Calculations on KB6 [Pm-3m] with HSE yield a unit cell volume of 74.48 Å³ and a number of atoms in the cell of 7.
Calculations on stannite Cu<sub>2</sub>CdSnSe<sub>4</sub> [I-42m, tetragonal] with PET-OMat-S (machine-learned potential) yield a unit-cell volume of 405.3 Å³ and a number of atoms in the cell of 16.
With r²SCAN, we obtain for Ca<sub>2</sub>La<sub>2</sub>Sb<sub>3</sub> [I2<sub>1</sub>3, cubic] a volume of the conventional unit cell (28 atoms) of 902.2 Å³ and a volume per atom of 32.22 Å³.
Calculations on Ca<sub>2</sub>LuGeN [P4/mmm, tetragonal] with SevenNet-0 (machine-learned potential) yield a volume of the unit cell of 104.2 Å³ and a number of formula units Z of 1.
Calculations on Hf<sub>2</sub>Al [Amm2, orthorhombic] with GGA-PBEsol yield a unit-cell volume of 237.5 Å³ and a number of formula units Z of 4.
With r²SCAN, we obtain for Hf2Fe3Co3B4 [P6/mmm] a cell volume (12 atoms) of 123.6 Å³.
With r²SCAN, we obtain for Ta<sub>4</sub>AuC<sub>2</sub>Bi [P-6m2, hexagonal] a unit cell volume (Z = 1) of 125.6 Å³ and a volume per atom of 15.71 Å³.
With GGA-PBEsol, we obtain for ZnSnSeTe [R3m, rhombohedral] a volume of the unit cell (hexagonal axes, 12 atoms) of 291.9 Å³.
With PET-OMat-S (machine-learned potential), we obtain for elpasolite Cs<sub>2</sub>KScCl<sub>6</sub> a volume of the unit cell (Z = 4) of 1357 Å³.
Calculations on W<sub>2</sub>AlSb<sub>3</sub> [P-4m2, tetragonal] with GGA-PBEsol yield a conventional cell volume of 115.6 Å³ and a number of atoms in the cell of 6.
With r²SCAN, we obtain for BaScAu<sub>2</sub> [P4/mmm, tetragonal] a unit cell volume (Z = 1) of 97.96 Å³ and a volume per atom of 24.49 Å³.
With GGA-PBEsol, we obtain for Zr<sub>2</sub>AlC MAX phase a cell volume (Z = 2) of 135.9 Å³ and a volume per atom of 16.99 Å³.
With MACE-MPA-0+D3(BJ) (machine-learned potential), we obtain for CdSnO<sub>2</sub> [P4/nmm, tetragonal] a cell volume V of 127.8 Å³ and a number of formula units Z of 2.
Calculations on NaCl-type SnSe with SevenNet-l3i5 (machine-learned potential) yield a unit cell volume (Z = 4) of 222.7 Å³.
With GGA-PBEsol, we obtain for CaGeN [P4/nmm, tetragonal] a volume of the unit cell of 93.31 Å³ and a number of formula units Z of 2.
Calculations on CuAu-ordered CuAlSe<sub>2</sub> with r2SCAN+rVV10 yield a cell volume of 85.16 Å³ and a number of formula units Z of 1.
With PET-OMAD-S (machine-learned potential), we obtain for SrMg<sub>2</sub>As<sub>2</sub> [P-3m1, trigonal] a unit cell volume (Z = 1) of 122.8 Å³.
With r2SCAN+rVV10, we obtain for Sc<sub>2</sub>SbO<sub>2</sub> [I4/mmm, tetragonal] a volume of the unit cell of 163.5 Å³ and a number of atoms in the cell of 10.
With r²SCAN, we obtain for Ti<sub>5</sub>Se<sub>4</sub> [I4/m, tetragonal] a unit-cell volume (18 atoms) of 327.6 Å³.
With r2SCAN+rVV10, we obtain for La<sub>5</sub>Sb<sub>4</sub>I [Immm, orthorhombic] a volume of the unit cell (Z = 2) of 692.2 Å³ and a volume per atom of 34.61 Å³.
With GGA-PBEsol, we obtain for In<sub>7</sub>Ge<sub>5</sub> [Pmm2, orthorhombic] a unit cell volume of 271.2 Å³ and a number of atoms in the cell of 12.
Calculations on Al<sub>2</sub>NP [P-6m2, hexagonal] with r2SCAN+D3(BJ) yield a unit cell volume of 82.25 Å³ and a number of atoms in the cell of 4.
With GGA-PBEsol, we obtain for Hg2Mg3SSe4 [R3m] a unit-cell volume (hexagonal axes, 30 atoms) of 796.3 Å³.
Calculations on Sr<sub>2</sub>Pd<sub>2</sub>Ag [C2/c, monoclinic] with SG4 yield a unit cell volume (20 atoms) of 474.9 Å³.